Computed values

| Crystal | Symmetry | Case | Theory | Relative DMFT spectral weight of the magnetic ions at the poorer gap edge (taken as 0 for no gap or a gap set by a wide band) [%] |
|---|---|---|---|---|
| BeFeF5 | Cmc21 | double counting: following, kelvin: 600 | PBEsol+DMFT at 600 K | 53 |
| tetragonal Ni₃Pd₄H₂ | I4̄m2 | u: 7.0, double counting: fixed, kelvin: 600 | PBEsol+DMFT at 600 K with U = 7 eV and a fixed double counting | 0.0 |